Simulation summary

formula; space group; theory; remark; result
fcc Cu (110) contact to orthorhombic SrV2O6 (001); -; r²SCAN+rVV10 with HSE06 band edges; this method failed a lab check: a barrier's change between two metals on one substrate; "Schottky barrier height for electrons 0.571 eV; Schottky barrier height for holes 3.63 eV"
C16H20B2N2; P-1; r²SCAN+D4; -; cell volume per atom 9.3 Å^3/atom
Y3NiPt2Sn3; P-62m; r2SCAN meta-GGA; -; "occupation n_4d per Y atom 2.1; occupied Y 4d band center relative to the Fermi level -2.79 eV; occupation n_3d per Ni atom 8.9; occupied Ni 3d band center relative to the Fermi level -2.11 eV; occupation n_5d per Pt atom 9.0; occupied Pt 5d band center relative to the Fermi level -3.58 eV"
Ba2Ag; Pnma; r²SCAN+rVV10; -; formation energy per atom -0.15 eV atom⁻¹